crystal; symmetry; case; functional; remark; result
CuIn4SbS8; No. 160; -; r²SCAN with spin–orbit coupling; The undoped crystal's own electrons and holes change the coefficient by 10 μV/K or more up to 10²⁰ per cm³ at 300 K, up to 10²⁰ at 600 K and up to 10²¹ at 900 K, and the second set's often at heavier doping and lower temperature too. Those values, of which some even have their sign reversed, hang on the gap, and on giving electrons and holes the same relaxation time. r2SCAN usually makes a gap too narrow. HSE06 gives these bands a gap of 0.36 eV; "intrinsic conductivity normalised by the relaxation time τ at 300 K 1.3 ×10¹⁸ per Ω m s; intrinsic conductivity normalised by the relaxation time τ at 600 K 4.0 ×10¹⁸ per Ω m s; intrinsic conductivity normalised by the relaxation time τ at 900 K 7.0 ×10¹⁸ per Ω m s"
Ba2As2O7; No. 74; -; DD-RSH-CAM; -; theoretical energy band gap 3.2 eV
Cs2SrZn2Se3S; No. 8; -; PET-OMat-S (machine-learned potential); -; formation energy -1.2 eV atom⁻¹
C2H2CdClN3; No. 15; -; r²SCAN+rVV10; -; "m_h* (∥ c) 3.1 m0; b-axis hole effective mass 3.3 m0; hole effective mass along a* 5.8 m0"
Yb5Pb3; No. 193; -; DFT-r2SCAN; -; "normalized volume derivative of the magnetic moment, (V/M)(dM/dV) -0.73; bulk modulus of elasticity 39.1 GPa"
C10H10CoN12O2; No. 14; -; r²SCAN+rVV10 shifted to the HSE06 gap; -; "RI at 589 nm (49° from the c axis) 1.52; refractive index along the b axis at 589 nm 1.90; RI at 589 nm (vibration direction 31° from a) 2.00"
Ga3SiCN3; No. 6; at 300 K; DFT-r2SCAN; -; "a-axis lattice thermal conductivity of a single 100 nm grain 23 W m⁻¹ K⁻¹; b-axis κ_ph within one 100 nm crystallite 42 W m⁻¹ K⁻¹; c-axis lattice thermal conductivity of a single 100 nm grain 25 W m⁻¹ K⁻¹"
MnTi2N2; P4/nmm; double counting: following, bands: r2scan, kelvin: 600; r²SCAN+DMFT at 600 K; -; share of the density of states projected onto magnetic ions at the poorer gap edge in dynamical mean-field theory (0 if there is no gap or a wide band sets it) 0.00 %
Gd2O3 (110) (Ia-3)/BaSrTi2O6 (100) (I4mm) [perovskite (110)] junction; -; -; r²SCAN+rVV10; -; "ideal work of separation 1.31 J m⁻²; shortest nearest-neighbor distance across the interface 2.23 Å; interface dipole potential -1.18 eV"
bixbyite In2O3; Ia-3; Hf on In's site next to Hf on In's site; DFT-r2SCAN; -; binding energy (> 0 is attractive) for (Hf_{In}–Hf_{In})²⁺ formed from Hf_{In}⁺ + Hf_{In}⁺ -0.29 eV
ScTi14Re5OsB18; No. 6; -; DFT-r2SCAN; -; net magnetic moment μ 0.0 μ_B/atom
CaMn2Si2; No. 139; -; DFT-r2SCAN; -; net magnetic moment μ 0.0 μ_B/atom